Calculated properties

| crystal | symmetry | theory | result |
|---|---|---|---|
| Ta₆NiRh₅ | Immm, #71 | r2SCAN | imaginary part of the dielectric constant due to interband transitions at 0.5 eV 53; imaginary part of the dielectric constant due to interband transitions at 0.75 eV 34; imaginary part of the dielectric constant due to interband transitions at 1 eV 27; imaginary part of the dielectric constant due to interband transitions at 1.25 eV 24; imaginary part of the dielectric constant due to interband transitions at 1.5 eV 22; imaginary part of the dielectric constant due to interband transitions at 2 eV 27 |
| LaMn₂O₆ | P3̄1m, #162 | r2SCAN | magnetic moment per atom 0.56 μ_B/atom |
| Ba₄Lu₃HO₇I₂ | P2₁, #4 | r2SCAN | formation energy with respect to competing phases 40 meV/atom |
| SrCaNi | P2₁/m, #11 | r²SCAN+rVV10 | ρ_calc 3.10 g/cm3 |